NdGa (Cmcm) was studied in PBE, where its volume of the conventional unit cell (8 atoms) equals 215.3 Å³ and its volume per atom equals 26.91 Å³.
Within r²SCAN, IrAg2In3 (P2/m) is found to have a unit cell volume (6 atoms) of 114.4 Å³ and a volume per atom of 19.07 Å³.
LaPt (Pnma, no. 62) was studied in r²SCAN, where its cell volume V equals 202.0 Å³ and its number of formula units Z equals 4.
Within r²SCAN, Ruddlesden–Popper Na2Eu2Ti3O10 is found to have a unit cell volume (Z = 2) of 412.4 Å³.
Within PBEsol, InAlN2 (P3m1, no. 156) is found to have a conventional cell volume of 103.3 Å³, a number of atoms in the cell of 8 and a volume per atom of 12.91 Å³.
Within r²SCAN, ScGaN2 (Pmc2_1, no. 26) is found to have a volume of the unit cell of 102.2 Å³ and a number of formula units Z of 2.
Cs2NaGaF6 (Fm-3m, no. 225) was studied in MS2, where its unit cell volume equals 669.6 Å³ and its number of atoms in the cell equals 40.
BaLu2O4 (Cmcm, no. 63) was studied in PBEsol, where its volume of the unit cell (Z = 4) equals 412.0 Å³.
Within HSE06, Ca2Co3Au (R-3m, no. 166) is found to have a unit cell volume (hexagonal axes) of 333.3 Å³, a number of formula units Z of 3 and a volume per atom of 18.52 Å³.
Co2PtNi (Pmmm, no. 47) was studied in SOGGA, where its unit cell volume (Z = 1) equals 46.47 Å³ and its volume per atom equals 11.62 Å³.
orthorhombic zinc tin nitride (Pna2_1, no. 33) was studied in r²SCAN, where its unit cell volume equals 216.2 Å³ and its number of atoms in the cell equals 16.
SrCaP (P2/m, no. 10) was studied in r²SCAN+D3(BJ), where its volume of the conventional unit cell equals 227.6 Å³ and its number of formula units Z equals 2.
BaSrCaMoO6 (F-43m) was studied in PBEsol, where its cell volume (40 atoms) equals 566.7 Å³ and its volume per atom equals 14.17 Å³.
Ba3SrTa2O9 (P63/mmc) was studied in MACE-MPA-0 (machine-learned potential), where its unit cell volume (30 atoms) equals 514.0 Å³ and its volume per atom equals 17.13 Å³.
NaTl2MgBr5 (Cmc2_1, no. 36) was studied in r²SCAN+rVV10, where its cell volume (Z = 4) equals 1097 Å³.
Within EAM (force field), TiCuAl (P3m1) is found to have a unit cell volume of 47.20 Å³ and a number of atoms in the cell of 3.
Within PBE, europium vanadate (I4_1/amd, no. 141) is found to have a unit cell volume of 346.1 Å³ and a number of atoms in the cell of 24.
Within r²SCAN, CuCd2GaTe4 (I-42m, no. 121) is found to have a unit cell volume of 497.0 Å³, a number of formula units Z of 2 and a volume per atom of 31.06 Å³.
Al3InO6 (R3, no. 146) was studied in LDA, where its unit cell volume (hexagonal axes, 30 atoms) equals 277.7 Å³.
CsBe4Sb3 (P4/mmm, no. 123) was studied in r²SCAN, where its conventional cell volume (Z = 1) equals 188.5 Å³ and its volume per atom equals 23.56 Å³.
Within r²SCAN+D3(BJ), HfTiSnS6 (P1, no. 1) is found to have a conventional cell volume (9 atoms) of 194.9 Å³.
AuAgSn4 (P2/m, no. 10) was studied in PBEsol, where its conventional cell volume equals 148.9 Å³ and its number of atoms in the cell equals 6.
Within BEEF-vdW, RuTaCN (Amm2, no. 38) is found to have a cell volume of 171.5 Å³ and a number of formula units Z of 4.
TiTaNbMo6 (P312) was studied in MACE-MPA-0 (machine-learned potential), where its cell volume equals 146.3 Å³, its number of formula units Z equals 1 and its volume per atom equals 16.26 Å³.
Within PBEsol, Al8AsP3Sb4 (C2, no. 5) is found to have a cell volume V of 793.7 Å³ and a number of formula units Z of 2.
Within PBEsol, Mg3ZnO4 (C2/c, no. 15) is found to have a cell volume (32 atoms) of 301.8 Å³.
Ge2BiIn3S8 (C222, no. 21) was studied in PBE, where its volume of the conventional unit cell equals 641.2 Å³, its number of formula units Z equals 2 and its volume per atom equals 22.90 Å³.
CsBaP (P4/nmm, no. 129) was studied in r²SCAN+rVV10, where its conventional cell volume equals 250.1 Å³ and its number of formula units Z equals 2.
Within HSE06, ZrTi3Co4Ge4 (Cm, no. 8) is found to have a conventional cell volume of 338.0 Å³ and a number of atoms in the cell of 24.
Within r²SCAN, ScPtAs (F-43m, no. 216) is found to have a unit cell volume of 230.5 Å³, a number of formula units Z of 4 and a volume per atom of 19.21 Å³.
Within r²SCAN+rVV10, α-magnesium sesquicarbide is found to have a unit-cell volume of 123.9 Å³ and a number of formula units Z of 2.
Within r²SCAN+rVV10, Cs2Rb3LiI6 (C2/m, no. 12) is found to have a volume of the conventional unit cell (Z = 2) of 1145 Å³ and a volume per atom of 47.72 Å³.